First-principles data

filled skutterudite Fe4TbP12 by r2SCAN (remark: 4f moments left out) => magnetic moment per formula unit 0.00 μB
GaSiO3 (space group P-31m, no. 162) by r2SCAN => magnetic moment per formula unit 0.00 μB
Ag5Co (space group Cmmm, no. 65) by PBEsol (remark: not the ground state) => magnetic moment per formula unit 1.53 μB
In3AgNd (space group I4mm, no. 107) by r2SCAN (remark: another spin order may be lower) => magnetic moment per formula unit 3.49 μB
Eu2Cu2SiGe (space group P-6m2) by HSE06 (remark: doubtful: it relaxed to a cell whose proportions differ from the given one's by over 8%; another spin order may be lower) => magnetic moment per formula unit 13.88 μB
Co2TiZr (space group P42/mmc, no. 131) by BEEF-vdW (remark: another spin order may be lower) => magnetic moment per formula unit 1.88 μB
W9Sc7C16 (space group R-3m, no. 166) by r2SCAN => magnetic moment per formula unit 0.00 μB
Cu7Ge2 (space group C2/m, no. 12) by r2SCAN => magnetic moment per formula unit 0.00 μB
Hf2NiTlF11 (space group P-1, no. 2) by r2SCAN (remark: another spin order may be lower) => magnetic moment per formula unit 2.00 μB
NaInS2 (space group Pmc21) by r2SCAN => magnetic moment per formula unit 0.00 μB
BeCd3S4 (space group P-43m, no. 215) by r2SCAN+rVV10 => magnetic moment per formula unit 0.00 μB
NdBO3 (space group R-3c) by r2SCAN (remark: 4f moments left out) => magnetic moment per formula unit 0.00 μB
Be2CoFe (space group P4/mmm, no. 123) by r2SCAN => magnetic moment per formula unit 0.00 μB
Ni2Mn (space group Fd-3m, no. 227) by PBE => magnetic moment per formula unit 0.00 μB
AgUSi (space group P63/mmc, no. 194) by SCAN+rVV10 (remark: another spin order may be lower) => magnetic moment per formula unit 2.87 μB
Al2NiCoRu2 (space group P2/m, no. 10) by LAK (remark: another spin order may be lower) => magnetic moment per formula unit 2.21 μB
SnBa6O2 (space group C2/m, no. 12) by r2SCAN+rVV10 (remark: the magnetic order is undecided) => magnetic moment per formula unit 1.69 μB
NiOsF6 (space group R-3, no. 148) by MS-PBEl (remark: other calculations of this phase find no net moment) => magnetic moment per formula unit 4.0 μB
CrInO2 (space group R-3m, no. 166) by vdW-DF-cx (remark: other calculations of this phase find no net moment) => magnetic moment per formula unit 2.92 μB
NiBaP2 (space group Pmma, no. 51) by r2SCAN => magnetic moment per formula unit 0.00 μB
Bi2NiSr2O6 (space group Cmce, no. 64) by PBE+U => magnetic moment per formula unit 0.01 μB
BeRh2Sc (space group Fm-3m, no. 225) by r2SCAN => magnetic moment per formula unit 0.00 μB
ZnThSe3 (space group Cmcm) by r2SCAN => magnetic moment per formula unit 0.00 μB
Fe3VSc2 (space group P63/mmc, no. 194) by r2SCAN => magnetic moment per formula unit 2.63 μB
TaTiO4 (space group R-3m, no. 166) by r2SCAN (remark: another spin order may be lower) => magnetic moment per formula unit 1.00 μB
GaIr2Pa (space group P63/mmc, no. 194) by PBEsol => magnetic moment per formula unit 0.00 μB
Al5IrCo4 (space group P4/mmm, no. 123) by r2SCAN (remark: doubtful) => magnetic moment per formula unit 0.12 μB
CrMnBa2O6 (space group P4/mmm, no. 123) by PBEsol (remark: not the ground state) => magnetic moment per formula unit 4.98 μB
Zn12Ge5SiO24 (space group P1, no. 1) by r2SCANh => magnetic moment per formula unit 0.00 μB
MoCr2N4 (space group Fd-3m, no. 227) by r2SCAN => magnetic moment per formula unit 0.00 μB
Cd2Au2Pd (space group I4/mmm, no. 139) by r2SCAN => magnetic moment per formula unit 0.00 μB
defect chalcopyrite CdAl2Te4 (space group I-4) by PBE => magnetic moment per formula unit 0.00 μB